With DFT (r2SCAN), we obtain for the V_{Li} (q = 0) defect in Ge4La3Li4 in Immm, orthorhombic (Li-rich) a formation energy of 1.5 eV.
With DFT (r2SCAN), we obtain for the V_{Al} (q = 0) defect in AlReSi in P4/nmm, tetragonal (Al-rich) a formation energy of 2.5 eV.